Calculated properties

| Formula | Symmetry | Case | Functional | Remark | Result |
|---|---|---|---|---|---|
| Tl2Cu2Hf3Se8 | C2/m, no. 12 | - | r²SCAN+rVV10 | - | single-crystal elastic constant C11 42.6 GPa; single-crystal elastic constant C12 20.2 GPa; single-crystal elastic constant C13 17.3 GPa; single-crystal elastic constant C22 110 GPa; single-crystal elastic constant C23 19.0 GPa; single-crystal elastic constant C33 125 GPa |
| Ag7Ga2Al2 | Imm2, no. 44 | - | r2SCAN meta-GGA | - | cell volume per atom 17 Å^3/atom |
| Ba5Eu8Zn4O21 | I4/m, no. 87 | - | r2SCAN meta-GGA | - | number of 3d electrons per zinc atom in filled states 9.9; normalized first moment of the occupied Zn 3d projected density of states about the VBM -5.26 eV; number of 2p electrons per oxygen atom in filled states 5.0; normalized first moment of the occupied O 2p projected density of states about the VBM -2.16 eV |
| La6Bi3Te2Se | C2/m, no. 12 | - | r²SCAN+rVV10 | - | cell volume per atom 34 Å^3/atom |
| Na2RuH6 | Cmcm, no. 63 | - | r2SCAN meta-GGA | - | energy separation ΔE to the next valence band 0.85 eV |
| Y2RuGa6 | P-3m1, no. 164 | - | r2SCAN meta-GGA | - | plasma frequency ωp 3.54 eV; √⟨v_F²⟩ 3.73 ×10⁵ m/s; ρ0λ product 16.3 ×10⁻¹⁶ Ω m²; minimum plasma frequency 3.31 eV; largest principal plasma frequency 3.96 eV; ρλ product along the best axis 12.2 ×10⁻¹⁶ Ω m² |
| Sn2TeS3 | C2/m, no. 12 | F_S center, 8j position, fractional coordinates 0.22, 0.25, 0.67, at the defect's most favourable allowed chemical potentials | r²SCAN+rVV10 with HSE06 band edges | further charges may be stable | formation energy (EF = Eg/2) 0.05 eV |
| Cs2PbNiCl6 | Fm-3m | - | r²SCAN+U+rVV10 | - | cell volume per atom 29 Å^3/atom |